{"formula": "Hf2PSe2", "sg": "C2/m", "xc": "r²SCAN+D3(BJ)", "DOS within ~0.4 eV of E_F [states/eV per atom]": 0.266}
{"formula": "UCo₂Ni₂In", "sg": "C222₁", "xc": "DFT-PBEsol", "DOS within ~0.4 eV of E_F [states/eV per atom]": 1.156, "energy relative to the Imm2 ordering [meV per atom]": -5.293}
{"formula": "AgAl₂Cu₂", "sg": "P4/m", "xc": "SCAN+rVV10", "DOS within ~0.4 eV of E_F [states/eV per atom]": 0.196}
{"formula": "Mg2IrAl3", "sg": "P63/mmc", "xc": "DFT (LDA)", "DOS within ~0.4 eV of E_F [states/eV per atom]": 0.392}
{"formula": "Rb₂VCl₅Br", "sg": "I4mm", "case": "Va_{Br}⁰ center, 36 atoms per supercell", "xc": "vdW-DF-cx", "DOS within ~0.4 eV of E_F [states/eV per atom]": 0.451, "DOS spin polarization near E_F [%]": 99.67, "net spin magnetisation per cell [μB]": 5, "maximum site-projected spin moment [μB]": 1.321}
{"formula": "SrAg₈Ga₄", "sg": "C2/m", "case": "Vac_{Ga}⁰ center, 26 atoms per supercell", "xc": "MS1", "DOS within ~0.4 eV of E_F [states/eV per atom]": 0.328}
{"formula": "Hf2NbRh6Zn3", "sg": "Immm", "case": "-1.5% uniaxial strain along [010]", "xc": "r²SCAN+SOC", "DOS within ~0.4 eV of E_F [states/eV per atom]": 0.414}
{"formula": "Hf₃Au₃Zn₃Al₂Ga", "sg": "P1̄", "xc": "DFT-PBEsol", "DOS within ~0.4 eV of E_F [states/eV per atom]": 0.451}
{"formula": "Nb₅WCN₅", "sg": "Cm", "case": "Vac_{Nb}⁰ center (site 1 of 5), 36 atoms per supercell", "xc": "MS1", "DOS within ~0.4 eV of E_F [states/eV per atom]": 0.239}
{"formula": "TiTaCo2Al4", "sg": "P4mm", "case": "Hf substituting for Ta, 1 in 4", "xc": "r²SCAN+rVV10", "DOS within ~0.4 eV of E_F [states/eV per atom]": 0.630}
{"formula": "Cu₂HgSnSe₂Te₂", "sg": "Fmm2", "xc": "DFT (LDA)", "DOS within ~0.4 eV of E_F [states/eV per atom]": 0.218}
{"formula": "Ta₁₀Nb₃", "sg": "P1̄", "case": "pressure: 3 GPa", "xc": "DFT-PBEsol", "DOS within ~0.4 eV of E_F [states/eV per atom]": 1.303}
{"formula": "TaW6Mo", "sg": "Cmmm", "xc": "DFT-r2SCAN", "DOS within ~0.4 eV of E_F [states/eV per atom]": 0.376}
{"formula": "In₂SnGeTe₄", "sg": "P2/m", "case": "Ge_{In}⁰ center (site 2 of 2), 32 atoms per supercell", "xc": "DFT-r2SCAN", "DOS within ~0.4 eV of E_F [states/eV per atom]": 0.356}
{"formula": "Y₅Bi₄S", "sg": "I4/m", "case": "S_{Bi}⁰ center, 30 atoms per supercell", "xc": "r²SCAN+SOC", "DOS within ~0.4 eV of E_F [states/eV per atom]": 0.318}
{"formula": "L12 TaIr3", "sg": "Pm-3m", "xc": "DFT-r2SCAN", "DOS within ~0.4 eV of E_F [states/eV per atom]": 0.352, "G_Hill [GPa]": 227.7, "VRH Young's modulus [GPa]": 562.0, "C11 [GPa]": 583.1, "C12 [GPa]": 236.1, "C44 [GPa]": 273.2}
{"formula": "Mg₃ScNi₄", "sg": "P4/mmm", "case": "Vac_{Mg}⁰ center (next to 5 Mg, 8 Ni and 1 Sc), 32 atoms per supercell", "xc": "DFT-r2SCAN", "remark": "doubtful: the average over energy may be far from the value at the Fermi level itself, and can even change the other way", "DOS within ~0.4 eV of E_F [states/eV per atom]": 0.520}